Simulation summary

* Sr2GaO3Cl (space group P4/nmm, #129): r2SCAN shifted to the HSE06 gap RI at 589 nm (polarization ⊥ c) 1.88, n_c(589 nm) 1.87
* NH3BH3 (space group Cmc2_1, #36): r2SCAN+rVV10 shifted to the HSE06 gap refractive index n_a at 589 nm 1.57, refractive index n_b at 589 nm 1.56, n_c(589 nm) 1.55
* Cu5V2O10 (space group P21/c): r2SCAN shifted to the HSE06 gap refractive index n_b at 589 nm 2.33, n(589 nm) nearly ⊥ ab 2.35, n (λ = 589 nm, E at 5° to a) 2.47
* C14H14Cl2Sn (space group C2/c): r2SCAN+rVV10 shifted to the HSE06 gap refractive index n_b at 589 nm 1.83, refractive index at 589 nm at 15° to the c axis 1.92, n (λ = 589 nm, E at 18° to a) 2.06
* OsCl2F3 (space group P-1): r2SCAN+rVV10 shifted to the HSE06 gap refractive index at 589 nm at 12° to the c axis 1.88, n (λ = 589 nm, E at 42° to a) 2.18, refractive index at 589 nm in a direction 41° from the b axis 2.31
* K2NaCdCl5 (space group Cmc2_1, #36): r2SCAN+rVV10 shifted to the HSE06 gap refractive index n_a at 589 nm 1.68, refractive index n_b at 589 nm 1.68, n_c(589 nm) 1.66
* C30H30Gd2N2O16 (space group P-1): r2SCAN+rVV10 shifted to the HSE06 gap refractive index at 589 nm at 44° to the c axis 1.73, index of refraction at 589 nm approximately perpendicular to the bc-plane 1.76, refractive index at 589 nm in a direction 16° from the b axis 1.79
* CaSeO3 (space group P2_1/c, #14): r2SCAN+rVV10 shifted to the HSE06 gap index of refraction at 589 nm approximately perpendicular to the bc-plane 1.69, refractive index n_b at 589 nm 1.77, refractive index at 589 nm at 9° to the c axis 1.82
* K3Tl3SnO8 (space group R-3m, #166): r2SCAN shifted to the HSE06 gap RI at 589 nm (polarization ⊥ c) 2.13, n_c(589 nm) 1.96
* LaCuZnFeO6 (space group Pc): r2SCAN+U shifted to the HSE06 gap RI (λ = 589 nm, ⊥ ab plane) 2.99, refractive index n_b at 589 nm 4.17, refractive index n_a at 589 nm 4.07
* C6H13ClN2 (space group Cmc21): r2SCAN+rVV10 shifted to the HSE06 gap refractive index n_a at 589 nm 1.65, refractive index n_b at 589 nm 1.67, n_c(589 nm) 1.66
* FeMoO4F (space group C2/c, #15): r2SCAN+U shifted to the HSE06 gap n_c(589 nm) 2.00, refractive index n_b at 589 nm 2.06, n(589 nm) for E ⊥ bc 2.13
* Cs2PuI2Cl4 (space group I4/mmm): r2SCAN+rVV10 shifted to the HSE06 gap RI at 589 nm (polarization ⊥ c) 1.90, n_c(589 nm) 2.08